a-SiO2/largely crystalline HfO2 with a dipole layer of mixed oxide, 50% Ge plus 50% La, dosed at 3.6×10¹⁴ cations cm⁻²
functional: r²SCAN with HSE06's opening
remark: a learned potential made the glass; this method failed its lab check
calculated slab Eg: 4.948 eV